Task: estimate the r2SCAN+U result for MnCaF$_6$ (R$\bar{3}$, No. 148).
Answer: specific capacity Q at full Li insertion 124 mAh/g and mean potential for lithium intercalation 4.26 V

Task: estimate the derived from the filling of voids (a learned potential's choice of filling) result for murdochite-type MnNi$_6$O$_8$.
Answer: specific capacity Q at full Li insertion 49 mAh/g